tetragonal FePtNi in No. 107; SCAN (remark: another spin order may be lower); magnetic moment: 4.17 μB/formula unit